formula; symmetry; functional; result
trigonal HfW4Se5Te5; P3m1, No. 156; rev-vdW-DF2; "unit cell volume 353.1 Å³; number of formula units Z 1; volume per atom 23.54 Å³"
CsPb2Br2Cl3; C2/c; DFT (PBE); "unit cell volume (Z = 4) 1097 Å³; volume per atom 34.28 Å³"
VNbC2; Fd-3m; DFT (r2SCAN); "unit cell volume 647.7 Å³; number of atoms in the cell 64"
Tl2Ti2O7; P43212; DFT (r2SCAN); "unit cell volume (Z = 4) 527.6 Å³; volume per atom 11.99 Å³"
tetragonal VAgSi2; P4/mmm, No. 123; DFT (PBEsol); "unit cell volume 57.30 Å³; number of atoms in the cell 4"
GaAlP2; P3m1; GFN1-xTB (tight binding); "unit cell volume 87.68 Å³; number of formula units Z 1"
Pd3NiSi8; Pmmm; DFT (PBE); unit cell volume (Z = 1) 187.8 Å³
rhombohedral AgAl; R-3m, No. 166; AM05; "unit cell volume (hexagonal axes, Z = 3) 96.87 Å³; volume per atom 16.14 Å³"
β-divanadium nitride; P-31m, No. 162; DFT (PBEsol); "unit cell volume (Z = 3) 91.44 Å³; volume per atom 10.16 Å³"
orthorhombic NaN3 (sodium azide); Cmce, No. 64; r²SCAN+rVV10; "unit cell volume 225.1 Å³; number of formula units Z 4"
trigonal Cs3Sb2Br9; P-3m1; r²SCAN+D3(BJ)-ATM; "unit cell volume 524.0 Å³; number of atoms in the cell 14"
La2NiTiO6; P21/c; MACE-MPA-0+D3(BJ) (machine-learned potential); "unit cell volume (Z = 2) 243.9 Å³; volume per atom 12.19 Å³"
hexagonal InNbC2; P63mc, No. 186; PET-OMat-S (machine-learned potential); "unit cell volume 125.7 Å³; number of formula units Z 2; volume per atom 15.72 Å³"
AuBe5-type ZrNi5; F-43m; PET-OMat-S (machine-learned potential); "unit cell volume 298.8 Å³; number of formula units Z 4"
tetragonal RbKAu2C4; P-4m2, No. 115; optB88-vdW; "unit cell volume 204.5 Å³; number of formula units Z 1; volume per atom 25.56 Å³"
Heusler MgNi2In; Fm-3m; DFT (r2SCAN); unit cell volume (16 atoms) 228.8 Å³
hexagonal Zr2Fe3Ga; P63/mmc, No. 194; DFT (r2SCAN); "unit cell volume 182.0 Å³; number of atoms in the cell 12"
triclinic C10H14CdN8O2; P-1, No. 2; r²SCAN+rVV10; "unit cell volume 350.3 Å³; number of formula units Z 1; volume per atom 10.01 Å³"
tetragonal Sc3P2; P4/m, No. 83; DFT (PBE); "unit cell volume 384.4 Å³; number of atoms in the cell 20"
Sr4Mg4SiGe3; Pm; DFT (r2SCAN); unit cell volume (12 atoms) 307.8 Å³
orthorhombic TaVB3; Cmcm, No. 63; DFT (PBEsol); "unit cell volume 180.1 Å³; number of formula units Z 4; volume per atom 9.007 Å³"
tetragonal AgCuMgSiSe4; I-4, No. 82; PET-OMat-S (machine-learned potential); "unit cell volume (Z = 2) 384.8 Å³; volume per atom 24.05 Å³"
CrB-type molybdenum monoboride; -; DFT (r2SCAN); "unit cell volume 82.65 Å³; number of formula units Z 4"
TiTa15Pt16Ga16; I-43m; DFT (PBEsol); "unit cell volume (96 atoms) 1720 Å³; volume per atom 17.92 Å³"
triclinic Nb2TiSnS8; P-1, No. 2; rVV10; unit cell volume (12 atoms) 257.0 Å³
tetragonal BaPd2P2; P4/mmm, No. 123; PET-OMat-S (machine-learned potential); "unit cell volume 106.6 Å³; number of atoms in the cell 5"
BaAlBO3F2; P-62c; SevenNet-l3i5 (machine-learned potential); unit cell volume (16 atoms) 202.9 Å³
Mg3BN3; P4/mmm; PET-MAD-S 1.6 (machine-learned potential); "unit cell volume (Z = 1) 74.88 Å³; volume per atom 10.70 Å³"
monoclinic Cd2Si2P3Bi; C2, No. 5; MACE-MPA-0 (machine-learned potential); unit cell volume (16 atoms) 390.7 Å³
monoclinic Au6AgIn3; P21/m, No. 11; PET-OMAD-S (machine-learned potential); "unit cell volume (Z = 2) 389.0 Å³; volume per atom 19.45 Å³"
CoS; F-43m; OFR2; "unit cell volume 118.4 Å³; number of atoms in the cell 8"
orthorhombic zinc germanium dinitride; -; DFT (PBE); "unit cell volume 187.9 Å³; number of atoms in the cell 16"